r²SCAN run on tetragonal dibarium ferrite (space group P4/mmm) finished: volume of the unit cell (9 atoms) = 127.7 Å³
r2SCAN+U run on K4Cu3(HAsO4)2(AsO4)2 (space group P21/c) finished: volume of the conventional unit cell (58 atoms) = 805.6 Å³
PBE+U run on trigonal FeNaS2O8 (space group P-3m1) finished: conventional cell volume = 159.0 Å³, number of formula units Z = 1, volume per atom = 13.25 Å³
HSE06 run on tetragonal Pd4Ti2ZrSb4 (space group I-42m) finished: unit-cell volume (22 atoms) = 471.9 Å³, volume per atom = 21.45 Å³